With PBEsol+DMFT at 600 K with a fixed double counting, paramagnetic, we obtain for tetragonal Co3Si (I-4, #82) a paramagnetic DMFT band gap of 0.0 eV, a mass enhancement m*/m from DFT+DMFT of 1.91, a linear specific-heat coefficient γ (DMFT, per f.u.) of 49.3 mJ/(mol K²), a largest DMFT instantaneous local moment m_inst along the spin quantisation axis of 1.55 Bohr magnetons and a maximum persistent local magnetic moment along one axis in the paramagnetic state (DMFT) of 0.70 Bohr magnetons. Experiment gives Co3Si (phase not stated) a band gap of 0 eV (metallic, no gap). Calculations on tetragonal NbCoPd4 (P4/nmm, #129) (double counting: fixed, bands: r2scan, kelvin: 600) with r2SCAN+DMFT at 600 K with a fixed double counting, paramagnetic yield a paramagnetic DMFT band gap of 0.0 eV. Calculations on tetragonal MnGaGe (P4/nmm, #129) (double counting: fixed, kelvin: 600) with r2SCAN+DMFT at 600 K with a fixed double counting, paramagnetic yield a paramagnetic DMFT band gap of 0.0 eV. Calculations on cubic CoNi2Zn (Fm-3m, #225) (double counting: fixed, kelvin: 300) with PBEsol+DMFT at 300 K with a fixed double counting, paramagnetic yield a paramagnetic DMFT band gap of 0.0 eV, a maximum persistent local magnetic moment along one axis in the paramagnetic state (DMFT) of 1.70 Bohr magnetons and a largest DMFT instantaneous local moment m_inst along the spin quantisation axis of 1.88 Bohr magnetons.